{"compound": "PtCoGeSi", "space_group": "Pmn21", "method": "r2SCAN", "cell volume [Å³]": 112.0, "number of atoms in the cell": 8}
{"compound": "orthorhombic PbHfO₃", "space_group": "Ima2", "method": "r2SCAN", "cell volume (20 atoms) [Å³]": 300.8}